Computed values

r²SCAN predicts that orthorhombic In2Cu3Pd3 (Pmmm, #47) has a mean Bader charge on palladium atoms of -0.47 e, a mean Bader charge on copper atoms of 0.04 e and a mean Bader charge on indium atoms of 0.65 e.
r²SCAN predicts that tetragonal AuCo2Ti2 (P4/mbm, #127) has a mean Bader charge on titanium atoms of 1.39 e, a mean Bader charge on cobalt atoms of -0.91 e and a mean Bader charge on gold atoms of -0.95 e.
r²SCAN predicts that hexagonal TiAuS2 (P6_3/mmc, #194) has a mean Bader charge on gold atoms of 0.18 e, a mean Bader charge on titanium atoms of 1.66 e and a mean Bader charge on sulfur atoms of -0.92 e.
r2SCAN+rVV10 gives C10H10Cl2HgN6O2 (P-1) a mean Bader charge on mercury atoms of 0.96 e, a mean Bader charge on carbon atoms of 0.76 e, a mean Bader charge on oxygen atoms of -1.25 e, a mean Bader charge on nitrogen atoms of -1.30 e, a mean Bader charge on hydrogen atoms of 0.28 e and a mean Bader charge on chlorine atoms of -0.55 e.